First-principles data

formula; symmetry; experiment; theory; remark; result
Tb5O4(SeO3)2Cl3; C2/m; -; r2SCAN; 4f levels left out; "formation energy relative to the convex hull 1 meV/atom; theoretical density 6.21 g cm⁻³"
B2 Mg1 O6 Zr1; R-3; -; r2SCAN; -; "formation energy relative to the convex hull 16 meV/atom; crystal binding energy relative to isolated atoms 6.72 eV atom⁻¹; theoretical density 3.91 g cm⁻³"
Na3 Sb1 Tb2 Te6; C2/m; -; r2SCAN+rVV10; 4f levels left out; "formation energy relative to the convex hull 5 meV/atom; theoretical density 5.65 g cm⁻³; formation energy E_f calculated with spin–orbit coupling (SOC) -1.208 eV atom⁻¹"
Cs3 La1 Sm2 Te6; C2/m; -; r2SCAN+rVV10; 4f levels left out; "formation energy relative to the convex hull 1 meV/atom; theoretical density 5.41 g cm⁻³; formation energy E_f calculated with spin–orbit coupling (SOC) -1.693 eV atom⁻¹"
Bi2 K3 Sc1 Te6; C2/m; -; r2SCAN+rVV10; -; "formation energy relative to the convex hull 3 meV/atom; crystal binding energy relative to isolated atoms 3.24 eV atom⁻¹; theoretical density 5.33 g cm⁻³; formation energy E_f calculated with spin–orbit coupling (SOC) -0.931 eV atom⁻¹"
As2 N1 P1 Sr6; P2_1/c; -; r2SCAN+rVV10; -; "formation energy relative to the convex hull 41 meV/atom; crystal binding energy relative to isolated atoms 3.80 eV atom⁻¹; theoretical density 4.02 g cm⁻³"
KNaI2; R-3m; -; r2SCAN+rVV10; -; "formation energy relative to the convex hull 9 meV/atom; crystal binding energy relative to isolated atoms 2.81 eV atom⁻¹; theoretical density 3.49 g cm⁻³; formation energy E_f calculated with spin–orbit coupling (SOC) -1.559 eV atom⁻¹"
K1 Li1 S3 Th1; Cmcm; -; r2SCAN+rVV10; -; "formation energy relative to the convex hull 16 meV/atom; crystal binding energy relative to isolated atoms 4.96 eV atom⁻¹; theoretical density 4.11 g cm⁻³; formation energy E_f calculated with spin–orbit coupling (SOC) -1.937 eV atom⁻¹"
Na2PtRh2Se6; C2/m; -; r2SCAN; -; "formation energy relative to the convex hull 11 meV/atom; crystal binding energy relative to isolated atoms 3.81 eV atom⁻¹; theoretical density 6.21 g cm⁻³; formation energy E_f calculated with spin–orbit coupling (SOC) -0.731 eV atom⁻¹"
Cr1 Mn1 O8 P2; P2_1/m; -; r2SCAN+U; -; "formation energy relative to the convex hull 26 meV/atom; theoretical density 3.74 g cm⁻³"
C7H6N2O3S2; C2/c; -; r2SCAN+rVV10; -; "formation energy relative to the convex hull 180 meV/atom; crystal binding energy relative to isolated atoms 4.95 eV atom⁻¹; theoretical density 1.88 g cm⁻³"
NaMgPO4; Pnma; -; r2SCAN; -; "formation energy relative to the convex hull 0.0 meV/atom; crystal binding energy relative to isolated atoms 5.21 eV atom⁻¹; theoretical density 3.05 g cm⁻³"
Na2 Se5 Si2; Cmcm; Na2 Se5 Si2 (phase not stated): density = 3.44 g/cm³ (orthorhombic, calculated from lattice parameters, X-ray); r2SCAN+rVV10; -; "formation energy relative to the convex hull 0.0 meV/atom; crystal binding energy relative to isolated atoms 3.67 eV atom⁻¹; theoretical density 3.49 g cm⁻³"
As2 Rh1 Si3; P1; -; r2SCAN; -; "formation energy relative to the convex hull 77 meV/atom; crystal binding energy relative to isolated atoms 4.49 eV atom⁻¹; theoretical density 5.18 g cm⁻³"
Cu1 F5 Mg1; Immm; -; r2SCAN; -; "formation energy relative to the convex hull 80 meV/atom; crystal binding energy relative to isolated atoms 3.94 eV atom⁻¹; theoretical density 3.61 g cm⁻³"
Na3 O6 Ti1 V2; C2/m; -; r2SCAN+U; -; "formation energy relative to the convex hull 0.0 meV/atom; theoretical density 4.13 g cm⁻³"